{"formula": "orthorhombic Hf5Ir2In4", "sg": "Pbam, no. 55", "xc": "DFT (r2SCAN)", "Hf 5d orbital occupancy per atom": 3.0, "normalized first moment of the occupied Hf 5d projected density of states about EF [eV]": -2.66, "Ir 5d orbital occupancy per atom": 7.9, "normalized first moment of the occupied Ir 5d projected density of states about EF [eV]": -3.56, "In 5s orbital occupancy per atom": 1.1, "normalized first moment of the occupied In 5s projected density of states about EF [eV]": -6.64}
{"formula": "orthorhombic Y3Pd3Ga8", "sg": "Immm, no. 71", "xc": "DFT (r2SCAN)", "Ga 4p orbital occupancy per atom": 2.2, "normalized first moment of the occupied Ga 4p projected density of states about EF [eV]": -3.40}
{"formula": "rhombohedral K2Mg(CO3)2", "sg": "R-3m, no. 166", "xc": "DFT (r2SCAN)", "K 3p orbital occupancy per atom": 6.0, "DOS-weighted average of E − E_VBM over occupied K 3p states [eV]": -11.98, "C 2p orbital occupancy per atom": 1.4, "DOS-weighted average of E − E_VBM over occupied C 2p states [eV]": -6.27, "O 2p orbital occupancy per atom": 4.9, "DOS-weighted average of E − E_VBM over occupied O 2p states [eV]": -3.38}
{"formula": "tetragonal Ti2Ni5Cu", "sg": "I4/mmm, no. 139", "xc": "DFT (r2SCAN)", "Ti 3d orbital occupancy per atom": 2.9, "normalized first moment of the occupied Ti 3d projected density of states about EF [eV]": -3.35, "Ni 3d orbital occupancy per atom": 8.8, "normalized first moment of the occupied Ni 3d projected density of states about EF [eV]": -2.84, "Cu 3d orbital occupancy per atom": 9.7, "normalized first moment of the occupied Cu 3d projected density of states about EF [eV]": -4.24}
{"formula": "tetragonal Hf2MoAu", "sg": "P4/mmm, no. 123", "xc": "DFT (r2SCAN)", "Hf 5d orbital occupancy per atom": 3.0, "normalized first moment of the occupied Hf 5d projected density of states about EF [eV]": -2.19, "Mo 4d orbital occupancy per atom": 5.5, "normalized first moment of the occupied Mo 4d projected density of states about EF [eV]": -1.67, "Au 5d orbital occupancy per atom": 9.5, "normalized first moment of the occupied Au 5d projected density of states about EF [eV]": -5.50}
{"formula": "hexagonal TaNb2AlB8", "sg": "P6/mmm, no. 191", "xc": "DFT (r2SCAN)", "B 2p orbital occupancy per atom": 2.6, "normalized first moment of the occupied B 2p projected density of states about EF [eV]": -6.16}
{"formula": "monoclinic Mg8PtGa2", "sg": "C2/m, no. 12", "xc": "DFT (r2SCAN)", "Pt 5d orbital occupancy per atom": 9.5, "normalized first moment of the occupied Pt 5d projected density of states about EF [eV]": -3.56, "Ga 4s orbital occupancy per atom": 1.7, "normalized first moment of the occupied Ga 4s projected density of states about EF [eV]": -6.43, "Ga 4p orbital occupancy per atom": 3.9, "normalized first moment of the occupied Ga 4p projected density of states about EF [eV]": -2.43}
{"formula": "tetragonal Y3Co2In", "sg": "P4/mmm, no. 123", "xc": "DFT (r2SCAN)", "In 5p orbital occupancy per atom": 2.3, "normalized first moment of the occupied In 5p projected density of states about EF [eV]": -2.04}